Calculated properties

When cubic BAs (F-43m) (at 6 GPa) is calculated with LDA, the hole effective mass m$_{h}$* harmonically averaged over directions is 0.240 m_e. When CrO(OH) (Pmn21) is calculated with r²SCAN+U+rVV10, the max. atomic moment is 2.40 μB, the magnetic polarization J is 0.00 T and the E(lowest non-FM order) − E(FM) is -5 meV per magnetic atom. We ran r2SCAN on Ti$_{3}$Ga$_{4}$ (I4/mmm) and found that its net spin moment is 0.00 Bohr magnetons per atom. We ran an independent-particle absorption spectrum (r²SCAN, shifted to HSE06's gap) on ordered InSb$_{0.25}$P$_{0.75}$ (P-4m2) (gap: HSE06, wavelength: 589, thickness: 500) and found that its theoretical absorption onset relative to the band gap is 0.13 eV, its polarization anisotropy of the absorption onset is 0.44 eV, its optical absorption coefficient α at 589 nm is 10.01 per μm, its photovoltaic efficiency limit for an absorber thickness of 500 nm is 12.7 %, its index of refraction at 589 nm is 3.62 and its Δn(589 nm) is 0.232. We ran r2SCAN on wurtzite MnS and found that its net spin moment is 0.00 Bohr magnetons per atom. When LuTeCl (Cmcm) is calculated with derived from a calculation of effective masses (r²SCAN on HSE06+D3's structure, without spin-orbit coupling), the average in-plane hole effective mass (r2SCAN) is 0.28 m_e. When CsTaO$_{3}$ (R3m) is calculated with HSE06, the theoretical band gap E$_{g}$ is 4.73 eV. When TiSiC$_{2}$ (P3m1) (+2% uniaxial strain along [1-100], other dimensions held) is calculated with PBE, the total energy per atom referenced to zero strain is 4.731 meV/atom and the uniaxial normal stress (compression negative) is 6.251 GPa. We ran HSE06 on Na2HfSe3 (C2/m) and found that its theoretical band gap E$_{g}$ is 2.37 eV. We ran r2SCAN on Hf$_{3}$Pt$_{3}$Sb$_{4}$ (I-43d) and found that its E$_{f}$ is -0.79 eV/atom. When Ba$_{2}$TiSnO$_{6}$ (Fm-3m) (temperature: 600, bands: hse06, doping: 21) is calculated with Boltzmann transport with scattering in proportion to the density of states (r²SCAN's bands fitted to HSE06's, with spin-orbit coupling), the Seebeck coefficient at 600 K and an electron concentration of 10²¹ cm⁻³ with a scattering rate proportional to the density of states is -3 μV/K and the thermopower at 600 K for hole doping of 10²¹ cm⁻³ in the DOS scattering model is 182 μV/K. When Rb$_{3}$VO$_{4}$ (I-42m) is calculated with HSE06, the theoretical E$_{g}$^dir is 5.19 eV. We ran PBEsol on TlBaLaF$_{6}$ (I4mm) and found that its static dielectric constant κ is 11.2. We ran r2SCAN on Cs$_{2}$Al$_{4}$O$_{7}$ (P-1) and found that its theoretical E$_{g}$^dir is 2.84 eV. When SrCaSn$_{2}$O$_{6}$ (R3) is calculated with a calculation of effective masses (r²SCAN on HSE06's structure, without spin-orbit coupling), the avg. m$_{h}$* is 3.85 m_e, the electron DOS mass is 0.38 m_e, the effective electron mass m$_{n}$* in the direction of lowest mass is 0.36 m_e, the heaviest principal electron mass is 0.46 m_e, the energy separation to the next conduction band at the CBM is 3.58 eV and the hole density-of-states effective mass is 12.58 m_e. We ran PBEsol on TiFe (Pm-3m) (on the lattice of TiRu) and found that its avg. NN distance r$_{NN}$ is 2.637 Å and its average of the 8 shortest interatomic distances from the Fe site is 2.637 Å. We ran EAM (force field) on Mo$_{3}$Ag (Pm-3m) and found that its V/N is 17.5 Å3/atom. We ran PBE on KW$_{4}$P$_{5}$ (P6$_{3}$/mmc) (no spin) and found that its theoretical band gap E$_{g}$ is 0.00 eV. When Zr$_{3}$Ru (P4/mmm) is calculated with PBEsol, the Allen–Dynes logarithmic average frequency is 16.3 meV, the London penetration depth λ$_{L}$ in the clean limit is 49 nm, the clean-limit coherence length is 250 nm, the superconducting gap variation over the Fermi surface is 58 % and the electron–phonon coupling constant times mean square phonon energy is 168 meV². We ran PBE on TbCuZn (Imm2) and found that its V/N is 19.1 Å3/atom. When CdS (P63mc) is measured, the Young's modulus is 45 GPa and the longitudinal speed of sound is 4.25 km/s (single crystal, low temperature, resonant Brillouin scattering). When CdS (hexagonal, P63mc) is measured, the shear modulus is 15 GPa (293 K, polycrystal average from single-crystal data) and the Poisson's ratio is 0.38 (polycrystal, 293 K). We ran PBE+D3(BJ) on CdS (P6$_{3}$/mmc) and found that its isotropic shear modulus μ (Hill approximation) is 15.17 GPa, its E$_{VRH}$ is 42.65 GPa, its energy relative to wurtzite is 101.0 meV/atom, its ν$_{VRH}$ is 0.406 and its polycrystalline longitudinal sound velocity is 4.058 km s⁻¹. We ran PBEsol on L12 Cu3Pd (Pm-3m) and found that its bulk elastic modulus is 177 GPa. We ran r2SCAN on LiPd$_{2}$GaO$_{6}$ (C2/c) and found that its density ρ is 5.43 g cm⁻³ and its energy of cohesion is 4.11 eV/atom. When ZrMoN$_{2}$ (P-6m2) is calculated with PBEsol, the density of states N(E) averaged over approximately E$_{F}$ ± 0.2 eV is 0.527 states/eV per atom, the average electron speed at the Fermi level is 2.646 10⁵ m/s, the isotropic shear modulus μ (Hill approximation) is 137.3 GPa, the E$_{VRH}$ is 358.0 GPa, the elastic stiffness constant C$_{11}$ is 488.6 GPa and the elastic stiffness constant C$_{12}$ is 199.9 GPa.